First-principles data

Formula, Symmetry, Theory, Result
AlGa2Si3P3, "Cm, monoclinic", BEEF-vdW, volume of the conventional unit cell 748.1 Å³; number of atoms in the cell 36
BaPtBiO6, P312, DFT-HSE06, cell volume V 146.4 Å³; number of formula units Z 1